monoclinic HfN8Si2Zr3 [Pm, no. 6]
functional: PET-OMat-S+D3(BJ) (machine-learned potential)
unit-cell volume: 199.6 Å³
number of formula units Z: 1

orthorhombic scandium ruthenium bromide (Sc3RuBr4) [Pnma, no. 62]
functional: r²SCAN
unit cell volume (32 atoms): 858.9 Å³

cubic Li-Ca-Al compound Li2CaAl [Fm-3m, no. 225]
functional: GGA-PBE
volume of the conventional unit cell (Z = 4): 335.7 Å³

MgPbSe2 [R-3m]
functional: GGA-PBEsol
cell volume (hexagonal axes): 292.1 Å³
number of atoms in the cell: 12

monoclinic lithium chromium vanadium oxide (Li3CrV4O8) [C2/m, no. 12]
functional: r2SCAN+U
volume of the conventional unit cell: 292.5 Å³
number of formula units Z: 2

La5CoGe2 [Pnma]
functional: r²SCAN
cell volume: 910.1 Å³
number of atoms in the cell: 32
volume per atom: 28.44 Å³

NaCNS [Pnma]
functional: HSE
unit-cell volume: 313.4 Å³
number of formula units Z: 4

Mg2CrO4 [C2/c]
functional: r2SCAN+U
unit cell volume: 289.5 Å³
number of atoms in the cell: 28

NiCoFeO4 [P4122]
functional: r2SCAN+U
cell volume V (28 atoms): 286.7 Å³

Li2NpSe3 [Cmmm]
functional: r²SCAN
volume of the unit cell: 296.9 Å³
number of atoms in the cell: 12

Bi2Ga2Se5 [P-3m1]
functional: r2SCAN+D4
cell volume V: 246.6 Å³
number of formula units Z: 1
volume per atom: 27.40 Å³

tetragonal GeMg2O4Zn [P4mm, no. 99]
functional: MACE-MPA-0 (machine-learned potential)
unit cell volume (Z = 1): 96.82 Å³